Computed values

Gd2Ti4O11 (space group C2/c) was studied in DFT (r2SCAN), where its nearest neighbours (Ti–O) equals 1.75 Å and its nearest neighbours (Gd–O) equals 2.30 Å.
Within r2SCAN + spin-orbit coupling, electrons in TeSe2 (space group P21) (remark: The undoped crystal's own electrons and holes change the coefficient by 10 μV/K or more up to 10¹⁹ per cm³ at 900 K, and the second set's often at heavier doping and lower temperature too. Those values hang on the gap, and on giving electrons and holes the same relaxation time. r2SCAN usually makes a gap too narrow. HSE06 gives these bands a gap of 1.25 eV) is found to have a highest power factor over relaxation time (300 K) of 14 ×10¹⁰ W/(m K² s), a highest power factor over relaxation time (600 K) of 33 ×10¹⁰ W/(m K² s) and a highest power factor over relaxation time (900 K) of 45 ×10¹⁰ W/(m K² s).
Within r2SCAN+rVV10, YScSe₃ (space group Imm2, no. 44) is found to have an electron mass (along a) of 0.26 m_e, an electron mass (along c) of 0.55 m_e and an electron mass (along b) of 1.8 m_e.
Within r2SCAN+rVV10, I41/amd TiO2(112) on I41/a BaWO4(001), fit 2 is found to have a work of separation of 1.02 J/m², a shortest distance across of 2.21 Å and an interface dipole of 1.69 eV.
CaRu₂Al₃ (space group P4/mmm, no. 123) was studied in rev-vdW-DF2, where its lowest optical phonon at the zone centre (negative if imaginary) equals 96.63 cm⁻¹.
Y₂SeS₂ (space group Immm, no. 71) (at 300 K) was studied in r2SCAN+rVV10, where its lattice thermal conductivity (a) equals 12 W/(m K), its lattice thermal conductivity (b) equals 8.4 W/(m K) and its lattice thermal conductivity (c) equals 5.5 W/(m K).
CuZn2InS4 (space group I-4) was studied in an optimally tuned hybrid (PBE-based), where its tuned share of exact exchange at short range equals 26.9 % and its spread of the Wannier function that it's tuned on equals 0.68 Å².
Within r2SCAN+rVV10, a-H₅₀Si₃₂N₁₈ (mass density 1.859 g cm⁻³) (remark: a learned potential made the glass) is found to have a pressure of 3.1 GPa.
ScHgZnAl (space group F-43m, no. 216) (on the lattice of ScAgZnAl) was studied in TM, where its density of states within about 0.2 eV of the Fermi level equals 0.276 states/eV per atom and its mean Fermi velocity equals 4.810 10⁵ m/s.
Nb₂S (space group P4/nmm, no. 129) was studied in DFT (r2SCAN), where its formation energy equals -0.77 eV per atom.
Within DFT (r2SCAN), the 193Ir Mössbauer parameters of Ti₂CoIr₂PdAl₂ (space group P-4m2, no. 115) is found to have a mean isomer shift against Ir metal of 1.16 mm/s.
CuBe₃CoO₅ (space group R3m, no. 160) (temperature: 300) was studied in Boltzmann equation in r2SCAN+U, where its mean lattice thermal conductivity in r2SCAN+U at 300 K equals 115.5 W/(m K), its lattice thermal conductivity in its worst direction at 300 K by the Boltzmann equation in r2SCAN+U equals 41.56 W/(m K), its ratio of the best direction's lattice thermal conductivity to the worst's at 300 K by the Boltzmann equation in r2SCAN+U equals 3.67, its mean width of the phonons, as a share of their frequency, at 300 K by the Boltzmann equation in r2SCAN+U equals 0.43 % and its share of the lattice thermal conductivity that is tunnelling between modes at 300 K by the Boltzmann equation in r2SCAN+U equals 0.10 %.
Within r2SCAN+rVV10, monoclinic bismuth diselenide (100) grown on cubic carbon(110) is found to have a shortest distance across of 2.04 Å.
Within DFT (r2SCAN), KLi₂P (space group R3m, no. 160) is found to have a volume of 23.5 Å³ per atom.
ZrOSe (space group P2₁3, no. 198) was studied in r2SCAN + spin-orbit coupling, where its r2SCAN gap with the coupling equals 2.23 eV.
A neutral carbon vacancy defect in TiTaC₂ (space group R-3m, no. 166) (C-rich) was studied in DFT (r2SCAN), where its formation energy equals 0.73 eV.
Within r2SCAN+rVV10, Na₂Tl₃AgBr₆ (space group C2/m, no. 12) is found to have a band centre from the valence band top (filled shells, Br 4p) of -2.21 eV.
Within r2SCAN + spin-orbit coupling, electrons in Ba2TeF2 (space group I4/mmm) is found to have a Seebeck coefficient at 300 K (doping 1e+18 per cm³) of -453 μV/K, a Seebeck coefficient at 300 K (doping 1e+19 per cm³) of -260 μV/K, a Seebeck coefficient at 300 K (doping 1e+20 per cm³) of -100 μV/K and a Seebeck coefficient at 300 K (doping 1e+21 per cm³) of -33 μV/K.
Se vacancy in CuScHfSe4 (space group Imma) (site 8i at 0.24 0.25 0.01, in the growth that favours it most) was studied in r2SCAN with HSE06 band edges (remark: further charges may be stable), where its formation energy with Fermi level at valence band top (charge +2) equals 1.52 eV, its formation energy with Fermi level at valence band top (charge +1) equals 2.08 eV and its formation energy with Fermi level at valence band top (charge 0) equals 2.67 eV.
Within DFT (r2SCAN), Cs3Rb2AtO6 (space group C2/m) is found to have an energy above hull of 0.0 meV/atom, a density of 5.46 g/cm³ and a formation energy with spin-orbit coupling of -1.147 eV/atom.
Electrons in the conduction band of Ba₂Ge₅N₈ (space group Pmn2₁, no. 31) was studied in r2SCAN + spin-orbit coupling, where its Seebeck coefficient at 900 K (doping 1e+18 per cm³) equals -482 μV/K, its Seebeck coefficient at 900 K (doping 1e+19 per cm³) equals -288 μV/K and its Seebeck coefficient at 900 K (doping 1e+20 per cm³) equals -121 μV/K.
K₈Sr₈Sn₈HCl₃₉ (space group P1, no. 1) was studied in r2SCAN+rVV10, where its bulk modulus equals 27 GPa.
SrMn(PO4)2 (space group P-3) was studied in r2SCAN+U, where its electron density of states mass equals 23 m_e, its effective density of conduction states at 300 K equals 2.7e+21 per cm³, its distance to the next conduction band of its spin equals 0.00 eV, its distance to the conduction bottom of the other spin equals 0.70 eV, its hole mass equals 4.3 m_e and its hole density of states mass equals 4.8 m_e.
ScPd₄Ga (space group C2/m, no. 12) was studied in DFT (r2SCAN), where its formation energy equals -0.73 eV per atom.